With PBEsol+DMFT at 600 K, paramagnetic, we obtain for Li2NiF5 in C2/m, no. 12 (double counting: following, kelvin: 600) a charge gap of the paramagnetic DMFT solution of 5.0 eV, a maximum persistent local magnetic moment along one axis in the paramagnetic state (DMFT) of 2.8 Bohr magnetons and a largest equal-time local moment ⟨m_z²⟩^(1/2) from dynamical mean-field theory (DMFT) of 2.84 Bohr magnetons. Calculations on CoTe in P63/mmc (j: 0.2, double counting: fixed, kelvin: 600) with PBEsol+DMFT at 600 K with J = 0.2 eV and a fixed double counting, paramagnetic yield a charge gap of the paramagnetic DMFT solution of 0.0 eV, a DMFT mass enhancement 1/Z of 1.5, a linear specific-heat coefficient γ (DMFT, per f.u.) of 6.3 mJ/(mol K²), a maximum persistent local magnetic moment along one axis in the paramagnetic state (DMFT) of 0.2 Bohr magnetons and a largest equal-time local moment ⟨m_z²⟩^(1/2) from dynamical mean-field theory (DMFT) of 1.29 Bohr magnetons. With PBEsol+DMFT at 1200 K, paramagnetic, we obtain for La2AlVO6 in P2_1/c, no. 14 (double counting: following, kelvin: 1200) a charge gap of the paramagnetic DMFT solution of 0.4 eV, a maximum persistent local magnetic moment along one axis in the paramagnetic state (DMFT) of 1.9 Bohr magnetons and a largest equal-time local moment ⟨m_z²⟩^(1/2) from dynamical mean-field theory (DMFT) of 2.11 Bohr magnetons. Calculations on AgCoF3 in R-3c, no. 167 (double counting: following, kelvin: 600) with PBEsol+DMFT at 600 K, paramagnetic yield a charge gap of the paramagnetic DMFT solution of 2.6 eV, a maximum persistent local magnetic moment along one axis in the paramagnetic state (DMFT) of 2.9 Bohr magnetons and a largest equal-time local moment ⟨m_z²⟩^(1/2) from dynamical mean-field theory (DMFT) of 2.94 Bohr magnetons. Calculations on Mn4Be3 in P6/mmm, no. 191 (double counting: fixed, kelvin: 600) with PBEsol+DMFT at 600 K with a fixed double counting, paramagnetic yield a charge gap of the paramagnetic DMFT solution of 0.0 eV, a DMFT mass enhancement 1/Z of 2.2, a linear specific-heat coefficient γ (DMFT, per f.u.) of 26.9 mJ/(mol K²), a long-time local moment from DMFT of 1.4 Bohr magnetons and a DMFT instantaneous local magnetic moment of 2.51 Bohr magnetons. Calculations on Ba2RhO4 in I4/mmm (double counting: following, kelvin: 600) with PBEsol+DMFT at 600 K, paramagnetic yield a charge gap of the paramagnetic DMFT solution of 0.0 eV, a DMFT mass enhancement 1/Z of 1.6, a linear specific-heat coefficient γ (DMFT, per f.u.) of 19.6 mJ/(mol K²), a maximum persistent local magnetic moment along one axis in the paramagnetic state (DMFT) of 0.4 Bohr magnetons and a largest equal-time local moment ⟨m_z²⟩^(1/2) from dynamical mean-field theory (DMFT) of 1.37 Bohr magnetons. Calculations on Ti5AlSb2 in I4/mcm, no. 140 (double counting: fixed, kelvin: 600) with PBEsol+DMFT at 600 K with a fixed double counting, paramagnetic yield a charge gap of the paramagnetic DMFT solution of 0.0 eV, a DMFT mass enhancement 1/Z of 1.3, a linear specific-heat coefficient γ (DMFT, per f.u.) of 17.2 mJ/(mol K²), a maximum persistent local magnetic moment along one axis in the paramagnetic state (DMFT) of 0.2 Bohr magnetons and a largest equal-time local moment ⟨m_z²⟩^(1/2) from dynamical mean-field theory (DMFT) of 1.68 Bohr magnetons. With PBEsol+DMFT at 600 K with a fixed double counting, paramagnetic, we obtain for Co2GaAl4 in Cmcm, no. 63 (double counting: fixed, kelvin: 600) a charge gap of the paramagnetic DMFT solution of 0.0 eV, a DMFT mass enhancement 1/Z of 1.2, a linear specific-heat coefficient γ (DMFT, per f.u.) of 2.3 mJ/(mol K²), a maximum persistent local magnetic moment along one axis in the paramagnetic state (DMFT) of 0.0 Bohr magnetons and a largest equal-time local moment ⟨m_z²⟩^(1/2) from dynamical mean-field theory (DMFT) of 1.34 Bohr magnetons. With PBEsol+DMFT at 600 K, paramagnetic, we obtain for LiMnRuBr6 in P312, no. 149 (double counting: following, kelvin: 600) a charge gap of the paramagnetic DMFT solution of 0.5 eV, a maximum persistent local magnetic moment along one axis in the paramagnetic state (DMFT) of 4.8 Bohr magnetons and a largest equal-time local moment ⟨m_z²⟩^(1/2) from dynamical mean-field theory (DMFT) of 4.85 Bohr magnetons. With PBEsol+DMFT at 600 K with a fixed double counting, paramagnetic, we obtain for Fe2AsSe3 in Pm, no. 6 (double counting: fixed, kelvin: 600) a charge gap of the paramagnetic DMFT solution of 0.0 eV, a DMFT mass enhancement 1/Z of 2.0, a linear specific-heat coefficient γ (DMFT, per f.u.) of 18.8 mJ/(mol K²), a maximum persistent local magnetic moment along one axis in the paramagnetic state (DMFT) of 0.8 Bohr magnetons and a largest equal-time local moment ⟨m_z²⟩^(1/2) from dynamical mean-field theory (DMFT) of 1.78 Bohr magnetons. With PBEsol+DMFT at 600 K, paramagnetic, we obtain for Li3MoBr6 in P-62m, no. 189 (double counting: following, kelvin: 600) a charge gap of the paramagnetic DMFT solution of 1.3 eV, a maximum persistent local magnetic moment along one axis in the paramagnetic state (DMFT) of 2.1 Bohr magnetons and a largest equal-time local moment ⟨m_z²⟩^(1/2) from dynamical mean-field theory (DMFT) of 2.46 Bohr magnetons. Calculations on BaNi2S2 in I4/mmm, no. 139 (double counting: fixed, kelvin: 600) with PBEsol+DMFT at 600 K with a fixed double counting, paramagnetic yield a charge gap of the paramagnetic DMFT solution of 0.0 eV, a maximum persistent local magnetic moment along one axis in the paramagnetic state (DMFT) of 0.8 Bohr magnetons and a largest equal-time local moment ⟨m_z²⟩^(1/2) from dynamical mean-field theory (DMFT) of 1.03 Bohr magnetons.